Calculated properties

Crystal & Symmetry & Case & Functional & Remark & Defect formation energy with E_F halfway between the VBM and CBM [eV] \\
\hline
Sr₂ZnS₃ & Pnma & zinc-on-strontium antisite (Zn_Sr), Wyckoff 4c, x = 0.24, y = 0.25, z = 0.96, in the chemical potential limit that most favors the defect & r2SCAN with HSE06 band edges & further charges may be stable & 1.35 \\